Calculated properties

Formula; Space group; Functional; Remark; Result; expt.
Sr3CaSi8; R32; DFT (r2SCAN); -; "density 3.19 g/cc; energy above the convex hull of competing phases 15 meV atom⁻¹; cohesion energy 4.14 eV per atom; DOS at the Fermi level 0.15 per eV per atom"; -
(NO2)PF6; Cmmm; optB86b-vdW; -; calculated band gap E_g 2.9 eV; -
LiPF6; R-3; r2SCAN+rVV10; -; atomic volume 10 Å³ per atom; -
BaSb2Po5; P4/mmm; r2SCAN, from the optical spectrum; -; plasma frequency of the conduction electrons 7.75 eV; -
vanadium(IV) chloride (VCl4); P2/m; r2SCAN+rVV10; -; calculated lowest direct bandgap 1.18 eV; -
L10 NiCu; P4/mmm; DFT (PBEsol); doubtful; near-Fermi-level density of states (DOS, window half-width ≈ 0.2 eV) 1.165 states/eV per atom; -
Li; Fm-3m; DFT (PBE); -; calculated band gap E_g 0.0 eV; Li (phase not stated): band gap 0 eV (a metal, no gap)
antifluorite disodium selenide; Fm-3m; DFT (PBEsol); doubtful; "average κ_L at room temperature 4.513 W/(m·K); average κ_L at room temperature (isotopically pure) 4.564 W/(m·K)"; -